Task: estimate the rVV10 result for monoclinic TiMo2S3Se3 [Cm].
Answer: unit cell volume 362.5 Å³ and number of formula units Z 2

Task: estimate the PBE result for Co3PO4F3 [R3].
Answer: unit cell volume (hexagonal axes, Z = 3) 492.0 Å³ and volume per atom 14.91 Å³

Task: estimate the PBE result for tetragonal Sr2Au [I4/mmm].
Answer: unit cell volume 218.3 Å³ and number of atoms in the cell 6

Task: estimate the PBEsol result for IrNi3Cu2 [P-3m1].
Answer: unit cell volume 136.3 Å³ and number of formula units Z 2

Q: What does r2SCAN give for orthorhombic NbNiIr [Pnma]?
A: The unit cell volume (12 atoms) is 172.1 Å³.

Task: estimate the MACE-MPA-0 (machine-learned potential) result for CaPbHf2O6 [Pmm2].
Answer: unit cell volume (Z = 1) 143.3 Å³

Q: What does r2SCAN give for tetragonal LuMn2Ge2 [I4/mmm] (remark: doubtful)?
A: The unit cell volume is 163.8 Å³ and the number of atoms in the cell is 10.

Q: What does AM05 give for TaPdS2 [P-6m2]?
A: The unit cell volume is 68.79 Å³ and the number of atoms in the cell is 4.

Task: estimate the r2SCAN result for monoclinic RbKCd3O4 [Cm].
Answer: unit cell volume 335.5 Å³ and number of formula units Z 2

Q: What does PBEsol give for rhombohedral YZr2Co4Zn [R-3m]?
A: The unit cell volume (hexagonal axes, Z = 3) is 357.9 Å³.

Q: What does r2SCAN give for monoclinic CoNiSi2 [P21/m]?
A: The unit cell volume is 88.86 Å³ and the number of atoms in the cell is 8.

Task: estimate the r2SCAN result for monoclinic Al6C3Te2S [C2].
Answer: unit cell volume 421.8 Å³ and number of atoms in the cell 24

Q: What does r2SCAN give for tetragonal Ca2MgF6 [I4/mmm]?
A: The unit cell volume (Z = 2) is 219.9 Å³ and the volume per atom is 12.22 Å³.

Q: What does r2SCAN+rVV10 give for monoclinic CaY2Te4 [P2/m]?
A: The unit cell volume (Z = 1) is 240.0 Å³.

Task: estimate the vdW-DF2 result for SmScO3 [Pnma].
Answer: unit cell volume (20 atoms) 270.4 Å³

Q: What does r2SCAN+rVV10 give for cubic SrPtGe [P213]?
A: The unit cell volume is 288.5 Å³ and the number of formula units Z is 4.